monoclinic zirconium(IV) oxide (space group P2_1/c, monoclinic), nitrogen at the oxygen position neighboring titanium at the zirconium position by HSE06 (remark: N_O–Ti_Zr(+5) may not be converged) → binding energy (positive if they attract) (N_O(+5) + Ti_Zr(0) → N_O–Ti_Zr(+5)) 0.93 eV
β-Ga2O3 (space group C2/m), N on O's site next to Zn on Ga's site by HSE06 (remark: N_O–Zn_Ga(+1) is lower with its parts further apart; N_O–Zn_Ga(+1) has rearranged away from the named sites; the host may rearrange around N_O–Zn_Ga(+1)) → binding energy (positive if they attract) (N_O(+2) + Zn_Ga(-1) → N_O–Zn_Ga(+1)) 1.03 eV
wurtzite gallium mononitride, lithium at the gallium position neighboring a fluorine interstitial defect by HSE06 (remark: Li_Ga–F_i(0) can rearrange into a lower defect; Li_Ga–F_i can rearrange into a lower defect; F_i can rearrange into a lower defect) → binding energy (positive if they attract) (between neutral defects) 2.57 eV